{"formula": "SrYNiO4", "sg": "I4mm", "xc": "r2SCAN+U", "yttrium 4d occupation number per atom": 1.2, "occupied Y 4d band centre relative to EF [eV]": -3.14, "nickel 3d occupation number per atom": 8.1, "occupied Ni 3d band centre relative to EF [eV]": -3.91, "oxygen 2p occupation number per atom": 5.1, "occupied O 2p band centre relative to EF [eV]": -2.90}
{"formula": "Zr3Zn2Ga4", "sg": "C2/m", "xc": "r²SCAN", "gallium 4p occupation number per atom": 2.6, "occupied Ga 4p band centre relative to EF [eV]": -3.45}
{"formula": "CsCO2N5", "sg": "C2/c", "xc": "r²SCAN", "cesium 5p occupation number per atom": 6.0, "normalized first moment of the occupied Cs 5p projected density of states about the VBM [eV]": -5.37, "carbon 2p occupation number per atom": 2.1, "normalized first moment of the occupied C 2p projected density of states about the VBM [eV]": -4.46, "oxygen 2p occupation number per atom": 4.4, "normalized first moment of the occupied O 2p projected density of states about the VBM [eV]": -2.88}
{"formula": "C4H6CuN6Na2O4", "sg": "P2/c", "xc": "r2SCAN+rVV10", "copper 3d occupation number per atom": 9.3, "normalized first moment of the occupied Cu 3d projected density of states about the VBM [eV]": -2.12, "carbon 2p occupation number per atom": 2.5, "normalized first moment of the occupied C 2p projected density of states about the VBM [eV]": -5.50, "oxygen 2p occupation number per atom": 4.8, "normalized first moment of the occupied O 2p projected density of states about the VBM [eV]": -3.92}